Calculated properties

Calculations on orthorhombic intermetallic Ta2Nb (Fmmm) with r²SCAN yield a unit cell volume of 216.5 Å³ and a number of atoms in the cell of 12.
Calculations on trigonal strontium silver magnesium phosphide (Sr3Ag2Mg2P4) (P-3m1) with OFR2 yield a unit cell volume (Z = 1) of 251.2 Å³ and a volume per atom of 22.84 Å³.
With r²SCAN, we obtain for tetragonal intermetallic CaIn6Sn (P4/mmm) a unit cell volume of 211.8 Å³ and a number of atoms in the cell of 8.
Calculations on monoclinic Ge3Sn3N8 (Pm) with r²SCAN yield a unit cell volume of 199.8 Å³ and a number of formula units Z of 1.
Calculations on tetragonal zirconium nickel phosphide (ZrNi2P2) (I4/mmm) with r²SCAN yield a unit cell volume of 129.0 Å³ and a number of atoms in the cell of 10.
Calculations on triclinic MgIn2SeS2Te (P1) with GGA-PBEsol yield a unit cell volume of 196.6 Å³ and a number of formula units Z of 1.
With BEEF-vdW, we obtain for monoclinic barium calcium magnesium telluride (BaCa3MgTe5) (Cm) a unit cell volume (Z = 2) of 690.9 Å³.
Calculations on Nb2NiAl8 (P4/mmm) with r²SCAN yield a unit cell volume of 170.1 Å³ and a number of atoms in the cell of 11.
Calculations on monoclinic Cs5Sb2Br12 (C2/m) with r²SCAN+rVV10 yield a unit cell volume (38 atoms) of 1818 Å³ and a volume per atom of 47.85 Å³.
Calculations on orthorhombic barium calcium oxide (Ba3CaO4) (Cmmm) with SOGGA yield a unit cell volume of 300.7 Å³ and a number of formula units Z of 2.
With DFT-LDA, we obtain for rhombohedral Ge7S5SeTe (R3m) a unit cell volume (hexagonal axes) of 849.6 Å³ and a number of formula units Z of 3.
With MACE-MPA-0 (machine-learned potential), we obtain for rhombohedral magnesium calcium zinc oxide (MgCa2Zn2O5) (R3m) a unit cell volume (hexagonal axes) of 440.4 Å³ and a number of atoms in the cell of 30.
Calculations on rhombohedral potassium gold oxide (K8Au6O) (R-3) with r²SCAN yield a unit cell volume (hexagonal axes) of 1502 Å³ and a number of formula units Z of 3.
With r²SCAN+rVV10, we obtain for monoclinic lithium dichromate (C2/c) a unit cell volume (Z = 4) of 553.5 Å³.
With r²SCAN, we obtain for SrLaAgBr6 (P-6) a unit cell volume of 261.3 Å³ and a number of formula units Z of 1.
With SOGGA11, we obtain for cubic intermetallic Sc2RuCo (Fm-3m) a unit cell volume (Z = 4) of 263.9 Å³.